DFT results

Calculations on AlN3ScY in C2/c with r2SCAN yield a volume of the unit cell of 278.6 Å³ and a number of formula units Z of 4.